According to r²SCAN+rVV10, a full-Heusler Co2FeAl(110)/face-centered cubic Pb(110) stack, fit 2 has a W_sep of 1.71 J/m^2, a smallest cross-interface atomic separation of 2.51 Å and a ΔΦ (film relative to the substrate) of 0.965 eV.

At the r²SCAN+rVV10 level, C20H22Cl2CuN2O2 (P-1, triclinic) shows a closest H–C contact distance of 1.08 Å, a closest N–C contact distance of 1.29 Å, a closest C–O contact distance of 1.30 Å, a shortest C–C distance of 1.37 Å, a closest C–Cl contact distance of 1.75 Å and a closest Cu–O contact distance of 1.90 Å.

According to r²SCAN+SOC, CsBO2 (R-3c, rhombohedral) has a r2SCAN gap with SOC of 4.38 eV.

At the r²SCAN+rVV10 shifted to the HSE06 gap level, K3BeZr6Cl15 (C2/c) shows a long-wavelength refractive index of 2.28, an ε_∞ of 5.21, an index of refraction at 589 nm of 2.42, a birefringence Δn at long wavelengths of 0.024, a birefringence at 589 nm of 0.020 and a photon energy at which the direct absorption coefficient reaches 1 μm⁻¹ of 1.66 eV.

At the DFT-r2SCAN level, ZnSc2P (Amm2, orthorhombic) shows an E_f of -1.0 eV per atom.

According to r²SCAN+rVV10, ULiI4Cl2 (C2, monoclinic) has an occupied Cl 3p band center relative to the valence band maximum of -3.12 eV.

At the PET-OMat-S (machine-learned potential) level, CoRu2Ni2 (I4mm) shows an E_f of 0.2 eV per atom.

According to DFT-r2SCAN, In4Pt2PdBa (R-3m, rhombohedral) has a plasma frequency ω_p of 4.70 eV, a √⟨v_F²⟩ of 7.72 ×10⁵ m/s, a figure of merit ρ_0λ of 18.9 ×10⁻¹⁶ Ω m², a minimum plasma energy ħω_p of 2.31 eV, a maximum Drude plasma frequency of 5.52 eV and a ρ_0λ along the best axis of 14.1 ×10⁻¹⁶ Ω m².

According to r²SCAN+rVV10, AgTl2CsBr4 (Cmcm, orthorhombic) has an average net Bader charge per Cs atom of 0.85 e, an average net Bader charge per Tl atom of 0.67 e, an average net Bader charge per Ag atom of 0.45 e and an average net Bader charge per Br atom of -0.66 e.

At the r²SCAN+SOC level, p-type carriers in Ta2ZnO6 (Imm2, orthorhombic) shows a Seebeck coefficient at 900 K and a carrier concentration of 1e+18 cm⁻³ of 785 μV K⁻¹, a Seebeck coefficient at 900 K and a carrier concentration of 1e+19 cm⁻³ of 587 μV K⁻¹, a Seebeck coefficient at 900 K and a carrier concentration of 1e+20 cm⁻³ of 389 μV K⁻¹ and a Seebeck coefficient at 900 K and a carrier concentration of 1e+21 cm⁻³ of 198 μV K⁻¹.

According to AM05, TaB (P2_1/m, monoclinic) has a mean density of states in a window of roughly ±0.4 eV centred on E_F of 0.217 states/eV per atom.

At the r²SCAN+rVV10 level, Ag2NaBr3 (I4/mmm, tetragonal) shows a formation energy relative to the convex hull of 7 meV per atom, a cohesive energy of the solid of 2.87 eV per atom and a crystal density of 5.49 g cm⁻³.